According to DFT (PBEsol), rhombohedral ZnHfAs₂ [#166] has a conventional cell volume (hexagonal axes) of 229.6 Å³ and a number of atoms in the cell of 12. At the r2SCAN+rVV10 level, rhombohedral Cs₂AgSbI₆ [#148] shows a cell volume V (hexagonal axes) of 1262 Å³ and a number of formula units Z of 3. At the EAM (force field) level, Ti3MoCo4 [R-3m] shows a unit cell volume (hexagonal axes) of 336.8 Å³ and a number of formula units Z of 3. At the PET-OMat-S (machine-learned potential) level, rhombohedral Zn₂BiSbO₆ [#148] shows a volume of the conventional unit cell (hexagonal axes) of 407.6 Å³ and a number of formula units Z of 3. At the PET-MAD-S 1.6 (machine-learned potential) level, trigonal ZrNbCAs [#156] shows a conventional cell volume of 244.8 Å³, a number of formula units Z of 4 and a volume per atom of 15.30 Å³. At the r2SCAN meta-GGA level, Ca3SnO4 [C2/m] shows a unit cell volume (160 atoms) of 2424 Å³. At the r2SCAN+rVV10 level, hexagonal CsYO₂ [#194] shows a unit cell volume of 145.7 Å³ and a number of atoms in the cell of 8. According to HSE06 hybrid DFT, monoclinic BaY₄Si₅O₁₇ [#11] has a unit cell volume of 723.6 Å³ and a number of atoms in the cell of 54. At the SevenNet-l3i5 (machine-learned potential) level, tetragonal NaInGeO₄ [#82] shows a cell volume (Z = 2) of 236.0 Å³ and a volume per atom of 16.86 Å³. At the r2SCAN+rVV10 level, damiaoite (PtIn₂) shows a unit cell volume (12 atoms) of 259.1 Å³. At the DFT (PBEsol) level, CrIr [Pmma] shows a volume of the conventional unit cell (Z = 2) of 50.63 Å³ and a volume per atom of 12.66 Å³. According to r2SCAN+U, Li2CuBr4 [C2/m] has a volume of the conventional unit cell of 323.7 Å³ and a number of formula units Z of 2. At the PET-OMat-S (machine-learned potential) level, monoclinic GaBAl₂N₄ [#6] shows a conventional cell volume of 77.47 Å³ and a number of atoms in the cell of 8. At the PET-OMAD-S+D3(BJ) (machine-learned potential) level, tetragonal LaLuAl₂O₆ [#123] shows a unit-cell volume (10 atoms) of 101.8 Å³. According to PET-MAD-S 1.6 (machine-learned potential), B4P3Sb [Amm2] has a unit-cell volume of 210.0 Å³, a number of formula units Z of 2 and a volume per atom of 13.13 Å³. At the r2SCAN+rVV10 level, triclinic C₁₄H₁₀O₄Sn [#2] shows a cell volume V of 611.3 Å³ and a number of formula units Z of 2. At the r2SCAN meta-GGA level, tetragonal Pt₂AuGa [#123] shows a cell volume V of 61.88 Å³ and a number of formula units Z of 1. According to HSE06 hybrid DFT, cubic HfFe₄Cu [#216] has a unit cell volume of 341.1 Å³ and a number of atoms in the cell of 24. According to DFT (PBEsol), tetragonal CaSnO₃ [#127] has a volume of the conventional unit cell of 126.0 Å³ and a number of formula units Z of 2. At the DFT (PBE) level, AgGaTe2 [I-42d] shows a cell volume V (Z = 4) of 506.0 Å³. At the r2SCAN meta-GGA level, Ni2Pd3Au2O8 [P-1] shows a cell volume V of 206.4 Å³ and a number of formula units Z of 1. According to r2SCAN meta-GGA, orthorhombic RuAgCo [#25] has a unit cell volume of 85.15 Å³ and a number of formula units Z of 2. According to DFT (PBEsol), Cu3Au-type HfPt₃ has a cell volume V (4 atoms) of 63.32 Å³. According to PET-OMat-S+D3(BJ) (machine-learned potential), tetragonal Mg₂ZnCdTe₄ [#82] has a unit-cell volume of 514.6 Å³ and a number of atoms in the cell of 16.